Computed values

According to r²SCAN, LiZnGe3 (Pmc21) (temperature: 1200, phases: melt) (remark: with its light atoms made heavier) has a mean diffusion coefficient of the melt's atoms at 1200 K, by ab initio dynamics of 6.8 10⁻⁵ cm²/s.